| Crystal | Space group | Case | measured | Theory | Remark | Result |
|---|---|---|---|---|---|---|
| Ag8 Sr1 Te6 | R-3 | - | - | r2SCAN+rVV10 | - | N_4d(E<sub>F</sub>) of Ag in states/(eV·Ag atom) 0.18; N_4d(E<sub>F</sub>) of Sr in states/(eV·Sr atom) 0.26; N_5s(E<sub>F</sub>) of Te in states/(eV·Te atom) 0.011; N_5p(E<sub>F</sub>) of Te in states/(eV·Te atom) 1.12 |
| Al1 Ni2 Pt1 | I-4m2 | - | - | r2SCAN | - | ρ 11.4 g/cc |
| Cl5 F1 K6 | C2/m | - | - | HSE06 | - | calculated band gap E<sub>g</sub> 6.56 eV |
| Ag1 N2 O6 Rb1 | P2<sub>1</sub>/c | - | - | r2SCAN | - | incompressibility 25 GPa |
| As1 La1 P4 | P2<sub>1</sub>/m | absolute temperature 300 K | - | r2SCAN | - | percentage ratio of third-order to harmonic forces under classical thermal sampling 17; four-phonon scattering as a percentage of all scattering of heat-carrying phonons 5; 100 × κ<sub>C</sub>/(κ<sub>P</sub> + κ<sub>C</sub>) 2 |
| Fe1 Ga1 Ti2 | P4/mmm | - | - | r2SCAN | - | wavelength of the dip in reflectivity 460 nm; reflectivity at the bottom of the spectral dip 50 % |
| Ba1 S6 Sn3 | P2<sub>1</sub>/m | - | - | r2SCAN+rVV10 | - | rms vibrational amplitude of Ba in the a direction at 298 K 0.112 Å; √⟨u_b²⟩ of Ba at 298 K 0.089 Å; rms displacement of Ba along c at 298 K 0.113 Å; rms vibrational amplitude of Sn in the a direction at 298 K 0.118 Å; √⟨u_b²⟩ of Sn at 298 K 0.108 Å; rms displacement of Sn along c at 298 K 0.116 Å |
| DyOF | R-3m | S on F's site, in the growth that favours it most | - | r2SCAN with HSE06 band edges | further charges may be stable | ΔH<sub>f</sub> (E<sub>F</sub> = E<sub>VBM</sub> + E<sub>g</sub>/2) 2.75 eV |
| Ir2 Si3 | P6<sub>3</sub>/mmc | wavelength: 633, thickness: 10 | - | r2SCAN | - | b* component in CIE L*a*b* color space 3; C*<sub>ab</sub> 4; fraction of incident solar radiation absorbed by a flat surface 43 %; visible light transmittance of a film 10 nm thick 33 %; hyperbolic window width ΔE 0.00 eV; reflectance difference between polarizations at 633 nm 10 points |
| Au4 Bi1 Pd3 | Immm | - | - | r2SCAN | - | unscreened Drude plasma energy 5.41 eV; minimum Drude plasma frequency over polarization directions 4.77 eV; −ε′/ε″ (633 nm) 0.44; fraction of incident sunlight absorbed by an opaque specimen 35 %; daylight transmission at 10 nm thickness 28 %; hyperbolic window width 0.00 eV |
| Ce2 Pd21 Si6 | Fm-3m | - | - | r2SCAN | - | Si 3p orbital occupancy per atom 2.8; DOS-weighted average of E − E<sub>F</sub> over occupied Si 3p states -4.39 eV |
| Ca1 H5 La1 | P4/mmm | - | - | PBEsol | - | net magnetic moment μ 0.00 μB/atom |
| K2 O1 | P-62m | - | - | HSE06 | - | calculated direct band gap 3.42 eV |
| Ca2 Ga1 Ge3 Ir2 | Cm | - | - | r2SCAN | - | worst-axis resistivity scaling figure of merit ρ<sub>0</sub> × λ 25.2 ×10⁻¹⁶ Ω m² |
| Ba2 Mo1 N5 Ta1 | Cmc2<sub>1</sub> | - | - | r2SCAN | - | average vibrational frequency of the barium atoms 105 cm⁻¹; average vibrational frequency of the tantalum atoms 154 cm⁻¹; average vibrational frequency of the molybdenum atoms 271 cm⁻¹; average vibrational frequency of the nitrogen atoms 480 cm⁻¹ |
| TmOI (001) on KF (100) | - | - | - | r2SCAN+rVV10 with HSE06 band edges | 4f levels left out | valence band step from KF to TmOI 1.57 eV; conduction band step from KF to TmOI -2.82 eV |
| ordered Zr<sub>0.5</sub>Ti<sub>0.5</sub>O<sub>2</sub> | C2/c | - | ZrTiO4 (Pbcn): formation enthalpy -2024.1 kJ/mol (298 K) | r2SCAN | - | heat of formation -3.54 eV per atom |
| La4 N1 Sb2 | I4/mmm | - | - | r2SCAN+rVV10 | - | DOS at E<sub>F</sub> with SOC 0.61 per eV per atom |
| BaSn3O4 | P-62c | (10-10) surface, ending in Sn over BaO, from the bulk band edges | - | HSE06 | - | valence band maximum below the vacuum level 4.81 eV |
| ordered PdIn<sub>0.5</sub>Al<sub>0.5</sub> | P4/mmm | - | - | r2SCAN | - | magnitude of C<sub>Q</sub>(Al) 2.51 MHz; highest ν<sub>NQR</sub>(Al) 0.753 MHz |
| Cr2 Mo1 N4 Nb1(11-20) | P3m1 | 5.6 Å thin film | - | PBEsol | doubtful | avg. NN distance r<sub>NN</sub> 1.965 Å; slab thickness between the outermost nuclei 4.157 Å; closest atom–atom distance 1.878 Å |
| NaGdPdO3 | C2/m | - | - | r2SCAN | - | energy above the hull (EAH) 57 meV per atom; cohesive energy 5.09 eV per atom; ρ 6.93 g/cc |
| Ag1 Be1 Cl3 | P2<sub>1</sub>/c | - | - | HSE06 | - | calculated band gap E<sub>g</sub> 4.72 eV |
| Ca4 Co1 O6 | R-3c | - | - | HSE06 | - | largest absolute integrated magnetization in any Co atomic sphere 1.07 Bohr magnetons |